Simulation summary

| Compound | Symmetry | Method | Remark | Result |
|---|---|---|---|---|
| BaSn₂ | P3̄m1, #164 | SevenNet-0 (machine-learned potential) | - | unit cell volume (3 atoms) 110.3 Å³ |
| MoVSe₄ | P6̄m2, #187 | r²SCAN+rVV10 | - | volume of the unit cell (6 atoms) 123.6 Å³ |
| H₂SeO₄ | P2₁2₁2₁, #19 | rev-vdW-DF2 | - | unit-cell volume (Z = 4) 316.0 Å³ |
| GaClF₂ | C2/m, #12 | HSE06+D3 | - | unit-cell volume 259.4 Å³; number of atoms in the cell 16 |
| NaLaHf₂O₆ | P4/mmm, #123 | DFT-r2SCAN | - | unit cell volume 135.2 Å³; number of formula units Z 1 |
| AuGeP₂ | I4̄2d, #122 | WC | - | volume of the conventional unit cell 332.0 Å³; number of atoms in the cell 16 |
| Ti₆ZnTe₂ | P6̄2m, #189 | DFT-PBEsol | - | volume of the conventional unit cell (Z = 1) 156.7 Å³ |
| Pd₁₀ZnHg | C2/m, #12 | DFT-HSE06 | - | unit cell volume 365.7 Å³; number of formula units Z 2; volume per atom 15.24 Å³ |
| wurtzite BeS | P63mc | DFT-PBEsol | - | unit-cell volume 56.79 Å³; number of formula units Z 2 |
| BaF2 | P63/mmc | PET-MAD-S 1.6 (machine-learned potential) | - | volume of the conventional unit cell 101.2 Å³; number of formula units Z 2 |
| Ba₂HfMnO₆ | P4/mmm, #123 | PET-OMat-S (machine-learned potential) | not the ground state | unit-cell volume (Z = 1) 139.1 Å³ |
| Cs2IF | P4/mmm | DFT-PBEsol | - | volume of the unit cell (Z = 1) 183.6 Å³; volume per atom 45.89 Å³ |